PtCo2Pd (P4mm, #99) by PBEsol+DMFT => electronic heat capacity coefficient 98.52 mJ/(mol K²)
Pt4Pd3Al (Fmmm) by PBEsol+DMFT => electronic heat capacity coefficient 22.968 mJ/(mol K²)
Fe3Ga2 (R-3m) by PBEsol+DMFT => electronic heat capacity coefficient 101.35 mJ/(mol K²)
Sc2Co3Sn2 (R3m, #160) by PBEsol+DMFT => electronic heat capacity coefficient 13.419 mJ/(mol K²)
MgCoAs (Pnma, #62) by PBEsol+DMFT => electronic heat capacity coefficient 7.698 mJ/(mol K²)
ScNbP2 (R-3m, #166) by PBEsol+DMFT => electronic heat capacity coefficient 4.120 mJ/(mol K²)
HfNb2 (P-6m2, #187) by PBEsol+DMFT => electronic heat capacity coefficient 8.937 mJ/(mol K²)
PtPdTe3Se (P3m1, #156) by PBEsol+DMFT => electronic heat capacity coefficient 7.152 mJ/(mol K²)
CoAg4Al3 (Pm, #6), same cell size and shape as CoAg4Cu3 by PBEsol+DMFT => electronic heat capacity coefficient 12.624 mJ/(mol K²)
NiAuSn4 (P4/mmm, #123) by PBEsol+DMFT => electronic heat capacity coefficient 6.126 mJ/(mol K²)
Mn6CN2 (P-31m, #162), at a pressure of 10 GPa by PBEsol+DMFT => electronic heat capacity coefficient 103.05 mJ/(mol K²)
MgTi2N (C2/m, #12), same cell size and shape as MgZr2N by PBEsol+DMFT => electronic heat capacity coefficient 10.820 mJ/(mol K²)
Cr3GaC2 (P6_3/mmc, #194), under uniaxial strain of +1% in the [11-20] direction, other dimensions fixed by PBEsol+DMFT => electronic heat capacity coefficient 22.896 mJ/(mol K²)
V4CN3 (Cmm2, #35), same cell size and shape as Ta4CN3 by PBEsol+DMFT => electronic heat capacity coefficient 24.312 mJ/(mol K²)
MnFe2Co8Ni (Cmm2, #35) by PBEsol+DMFT => electronic heat capacity coefficient 133.9 mJ/(mol K²)
HfNbMn2 (Fm-3m) by PBEsol+DMFT => electronic heat capacity coefficient 12.412 mJ/(mol K²)
NbMo2Se4Te2 (P-6m2, #187), uniaxial strain ε = -0.8% along [11-20] by PBEsol+DMFT => electronic heat capacity coefficient 21.942 mJ/(mol K²)
Ta5V (P4/mmm) by PBEsol+DMFT => electronic heat capacity coefficient 23.640 mJ/(mol K²)
NbCo2Ga (Fm-3m, #225) by PBEsol+DMFT => electronic heat capacity coefficient 27.016 mJ/(mol K²)
ordered Zr0.8Ti0.2C (I4/mmm, #139) by PBEsol+DMFT => electronic heat capacity coefficient 0.748 mJ/(mol K²)
NbWB (Cmcm) by PBEsol+DMFT => electronic heat capacity coefficient 2.481 mJ/(mol K²)
MoTaS4 (P-6m2), -1% uniaxial strain along [0001] by PBEsol+DMFT => electronic heat capacity coefficient 5.928 mJ/(mol K²)
LaCoIn5 (P4/mmm) by PBEsol+DMFT => electronic heat capacity coefficient 7.665 mJ/(mol K²)
Fe5Al4Si (P4/mmm, #123), (110)-plane biaxial strain: +1.5% by PBEsol+DMFT => electronic heat capacity coefficient 48.73 mJ/(mol K²)